Computed values

Task: estimate the r2SCAN meta-GGA result for the 99Ru Mössbauer spectrum of HoRuSi in Pnma.
Answer: Ru isomer shift relative to Ru metal -0.23 mm/s, signed quadrupole coupling constant (QCC) of Ru 0.52 mm/s, Vzz(Ru) 6.73 ×10²¹ V/m² and EFG asymmetry parameter η at the Ru site 0.19

Q: What does r2SCAN meta-GGA give for the 99Ru nuclear gamma resonance (NGR) spectrum of Hf3RuGa3 in Cmcm?
A: The Ru isomer shift relative to Ru metal is -0.23 mm/s, the signed quadrupole coupling constant (QCC) of Ru is 0.43 mm/s, the Vzz(Ru) is 5.51 ×10²¹ V/m² and the EFG asymmetry parameter η at the Ru site is 0.75.